Simulation summary

compound & symmetry & system & method & result \\
\hline
In$_2$Al$_3$P$_4$Sb & R3m & - & HSE06 & cell volume per atom 24.2 Å³/atom \\
K$_4$ThS$_4$ & C2/m & - & SevenNet-l3i5+D3(BJ) (machine-learned potential) & K$_0$ 27 GPa \\
KLi$_3$Mn$_4$F$_{12}$ & Im$\bar{3}$ & - & r2SCAN+U & Bader partial charge averaged over K sites 0.88 e; Bader partial charge averaged over Li sites 0.93 e; Bader partial charge averaged over Mn sites 1.64 e; Bader partial charge averaged over F sites -0.85 e \\
SnSSe & P2/m & ultrathin sheet, 1 monolayer & rev-vdW-DF2 & E$_{vac}$ − E$_{CBM}$ 5.46 eV \\